Computed values

HSE06 + spin-orbit coupling run on BiTiNbO6 (space group No. 1), hole-type charge carriers finished: Seebeck coefficient (1e+18 cm⁻³ doping, 600 K) = 730 uV/K, Seebeck coefficient (1e+19 cm⁻³ doping, 600 K) = 532 uV/K, Seebeck coefficient (1e+20 cm⁻³ doping, 600 K) = 333 uV/K, Seebeck coefficient (1e+21 cm⁻³ doping, 600 K) = 136 uV/K
r2SCAN + spin-orbit coupling run on LaFeCo3B (space group No. 191) finished: Fe orbital moment for magnetization along the c axis = 0.031 Bohr magnetons, Co orbital moment for magnetization along the c axis = 0.050 Bohr magnetons, Co orbital moment for magnetization along the a axis = 0.048 Bohr magnetons
DFT (r2SCAN) run on Cr2OSe (space group No. 11) finished: calculated minimum direct band gap = 0.61 eV
DFT (PBEsol) run on BaCaPd (space group P21/m), on the lattice of BaCaNi finished: density of states N(E) averaged over approximately E_F ± 0.2 eV = 0.512 states/eV per atom